Computed values

Crystal; Symmetry; Functional; Result
C₁₆H₁₆N₂O₁₀Zn; P1, no. 1; r2SCAN+rVV10; "me* (8° from [11̄1]) 2.4 m_0; effective electron mass at 19° to the a* axis 3.4 m_0; me* (3° from [011]) 4.8 m_0"
rubidium promethium terbium selenide Rb₃PmTb₂Se₆; C2/m, no. 12; r2SCAN+rVV10; "electron effective mass along b 0.46 m_0; effective electron mass in the a direction 0.46 m_0; electron effective mass perpendicular to the ab plane 0.69 m_0"